Simulation summary

Task: estimate the r²SCAN result for tetragonal AgIn12La3 (P4/mmm).
Answer: plasma frequency 4.32 eV, rms Fermi velocity 6.70 ×10⁵ m/s, resistivity times mean free path 19.1 ×10⁻¹⁶ Ω m², lowest plasma frequency 3.39 eV, highest plasma frequency 4.72 eV and resistivity times mean free path along best axis 16.5 ×10⁻¹⁶ Ω m²

Task: estimate the r²SCAN result for orthorhombic SnSr2Zn5 (Cmcm).
Answer: resistivity times mean free path along worst axis 28.9 ×10⁻¹⁶ Ω m²

Task: estimate the r²SCAN result for tetragonal NbO6ScSn (P42nm) (temperature: 600 K).
Answer: frequency below which heat is carried (50%) 81 cm-1 and frequency below which heat is carried (90%) 222 cm-1

Task: estimate the r²SCAN result for trigonal Al2CuNi (P3m1).
Answer: phonon-limited resistivity at 300 K 7.5 μΩ cm

Q: What does r²SCAN give for tetragonal Fe3Rh (P4/mmm)?
A: The field gradient Vzz (Rh) is 2.00 ×10²¹ V/m² and the field gradient's asymmetry (Rh) is 0.00.

Task: estimate the r²SCAN result for monoclinic Ba2O2S2Si (P21/m).
Answer: bulk over shear modulus 1.91, longitudinal sound speed 4.20 km/s, transverse sound speed 2.33 km/s, mean sound speed 2.60 km/s, Debye temperature 276 K and minimum lattice thermal conductivity 0.63 W/(m K)

Q: What does r²SCAN+rVV10 give for monoclinic C4H14Br2N2 (P21/c)?
A: The electron density of states mass is 1.0 m_e, the effective density of conduction states at 300 K is 2.6e+19 per cm³, the distance to the next conduction band is 0.47 eV, the hole mass is 2.3 m_e, the hole density of states mass is 2.6 m_e and the effective density of valence states at 300 K is 1.1e+20 per cm³.

Task: estimate the GAM result for tetragonal Ag8As6Ba4BiSn (I-42m).
Answer: volume 27.1 Å³/atom

Task: estimate the r²SCAN result for monoclinic HgI3 (C2).
Answer: volume 45.1 Å³/atom

Q: What does RPA+ on r²SCAN's orbitals give for diffusion of interstitial Ta in InP (zinc-blende, q=+4, unpaired electrons: 1) (remark: r2SCAN's gap at that k-point is only 0.37 eV in one structure, and the RPA is unsure at small gaps)?
A: The migration barrier (in all three dimensions) is 1.91 eV.

Q: What does HSE06+SOC give for the interface of Al0.4375In0.5625P with Al0.25Ga0.75As0.8125P0.1875, pseudomorphic on GaAs(001)?
A: The electron barrier from the first layer into the second is 0.0633 eV, the hole barrier from the first layer into the second is -0.499 eV, the computed first layer's gap is 2.20 eV and the computed second layer's gap is 1.77 eV.

Task: estimate the LDA result for monoclinic NiSi3Zr3 (C2/m).
Answer: formation energy -1.00 eV/atom

Q: What does r²SCAN give for monoclinic AgB2Ba2O6 (C2/m) (temperature: 600 K)?
A: The frequency below which heat is carried in 100 nm grains (50%) is 57 cm-1 and the frequency below which heat is carried in 100 nm grains (90%) is 274 cm-1.

Task: estimate the LDA result for cotunnite HfO2 (biaxially strained by -2.4% in the (001) plane).
Answer: energy relative to the unstrained cell 18.04 meV/atom and mean in-plane stress, positive in tension -13.19 GPa

Task: estimate the r²SCAN+rVV10 result for orthorhombic Ba4S3Se (Cmmm) (temperature: 300 K).
Answer: median free path (heat carriers) 72 nm, median speed (heat carriers) 1.9 km/s and median lifetime (heat carriers) 32 ps

Q: What does r²SCAN+rVV10 give for a (010) slab of orthorhombic CsCu2Se4Ta (Ama2)?
A: The surface energy is 0.21 J/m2.

Q: What does PET-MAD-S 1.6 (machine-learned potential) give for monoclinic B6Ta5Zr (C2/m) (biaxially strained by -1% in the (001) plane)?
A: The energy relative to the unstrained cell is 3.668 meV/atom and the mean in-plane stress, positive in tension is -4.824 GPa.

Q: What does r²SCAN+rVV10 give for Fm-3m Au(100) on Fm-3m RbF(100) (remark: this method failed a lab check: work of separation)?
A: The work of separation is 0.355 J/m².

Q: What does r²SCAN give for monoclinic HfO5Te (C2/c)?
A: The elastic constant (C44) is 100 GPa, the elastic constant (C55) is 185 GPa, the elastic constant (C66) is 65.6 GPa, the elastic constant (C15) is 167 GPa, the elastic constant (C25) is -55.0 GPa and the elastic constant (C35) is -30.7 GPa.

Q: What does r²SCAN+DMFT at 600 K with a fixed double counting give for Co3Se4 (C2/m) (double counting: fixed, bands: r2scan, kelvin: 600)?
A: The magnetic ions' share of the states at the poorer edge of the gap by DMFT, taken as 0 if there is no gap or a wide band sets it is 0.00 %.

Q: What does r²SCAN+rVV10 give for triclinic C28H32Br2CuN8O2 (P-1)?
A: The electrons per atom (filled shells, C 2p) is 2.8, the band centre from the valence band top (filled shells, C 2p) is -5.06 eV, the electrons per atom (filled shells, O 2p) is 5.0, the band centre from the valence band top (filled shells, O 2p) is -4.25 eV, the electrons per atom (filled shells, Br 4p) is 5.7 and the band centre from the valence band top (filled shells, Br 4p) is -0.73 eV.

Task: estimate the r²SCAN shifted to the HSE06 gap result for monoclinic Ga2Ge2O7 (P21/c).
Answer: onset of direct absorption at 1 per μm 4.78 eV, computed onset above band gap 0.23 eV, onset of direct absorption at 10 per μm 5.77 eV, direct absorption at 589 nm 0.00 per μm and efficiency of an ideal solar cell 0.5 μm thick by direct absorption 0.0 %

Task: estimate the HSE result for orthorhombic Cu2GeO3 (Imm2) (remark: doubtful).
Answer: computed band gap 1.30 eV

Q: What does r²SCAN give for tetragonal PdPtRhW (P4mm)?
A: The field gradient's asymmetry (W) is 0.00, the field gradient Vzz (Rh) is 3.60 ×10²¹ V/m², the field gradient's asymmetry (Rh) is 0.00, the field gradient Vzz (Pd) is 1.28 ×10²¹ V/m² and the field gradient's asymmetry (Pd) is 0.00.

Task: estimate the r²SCAN with HSE06 band edges result for a Sr substitutional on Ag in chalcopyrite AgAlS2 (I-42d) (in the growth regime where the defect forms most readily) (remark: further charges may be stable).
Answer: formation energy with Fermi level in mid gap 1.52 eV

Q: What does r²SCAN+SOC give for conduction-band electrons in orthorhombic CaIn2O4 (Pnma)?
A: The Seebeck coefficient at 300 K (doping 1e+18 per cm³) is -331 μV/K, the Seebeck coefficient at 300 K (doping 1e+19 per cm³) is -150 μV/K and the Seebeck coefficient at 300 K (doping 1e+20 per cm³) is -41 μV/K.

Q: What does r²SCAN give for hexagonal BNdPt2 (P6222)?
A: The formation energy is -1.03 eV/atom.

Q: What does r²SCAN give for the (10-11) surface of Y3MgZn4 (R-3m) (ending in half a plane of Zn over Mg and, on the other side, ending in half a plane of Zn over Y, Zn, Y, Zn and Y)?
A: The mean surface energy is 1.31 J/m² and the mean tensile surface stress averaged over directions is 0.8 N/m.

Task: estimate the r²SCAN+rVV10 result for rhombohedral Ge2HoNaTe4 (R-3m).
Answer: bulk modulus 38 GPa

Q: What does GFN1-xTB (tight binding) give for monoclinic Pt2S8SnW (C2/m)?
A: The density of states within about 0.4 eV of the Fermi level is 0.374 states/eV per atom, the shear modulus (Hill average) is 11.53 GPa, the Young's modulus (Hill average) is 30.82 GPa, the Poisson's ratio (Hill average) is 0.336, the longitudinal speed of sound in a polycrystal is 2.683 km/s and the transverse speed of sound in a polycrystal is 1.334 km/s.

Q: What does r²SCAN give for the (0001) surface of RbHf2N3 (P-3m1) (remark: may be polar)?
A: The surface energy is 2.06 J/m2.

Q: What does r²SCAN give for orthorhombic NiZn5Zr6 (Immm)?
A: The net magnetic moment is 0.16 μB/atom.